Simulation summary

DFT-r2SCAN gives Ti₃Ag₂ in #139 a volume of the unit cell of 171.4 Å³ and a number of formula units Z of 2.
DFT-r2SCAN predicts that BaLa₂Ni in #160 has a cell volume (hexagonal axes) of 461.2 Å³ and a number of atoms in the cell of 12.
DFT (LDA) predicts that zinc blende CdTe has a cell volume V (Z = 4) of 264.9 Å³ and a volume per atom of 33.11 Å³.
r2SCAN+U gives NaMgPuCl₆ in #163 a unit-cell volume of 479.5 Å³ and a number of formula units Z of 2.